DFT results

Hf₃Zn₂Pb (#123) by DFT (r2SCAN) => unit cell volume (Z = 1) 117.6 Å³
Pt₃Tl (#221) by optPBE-vdW => unit-cell volume (4 atoms) 69.99 Å³
Ta₂W₃Ti₂ (#166) by DFT (r2SCAN) => unit cell volume (hexagonal axes, Z = 3) 346.7 Å³
In₃Al₂P₅ (#44) by GFN1-xTB (tight binding) => unit-cell volume (20 atoms) 482.8 Å³, volume per atom 24.14 Å³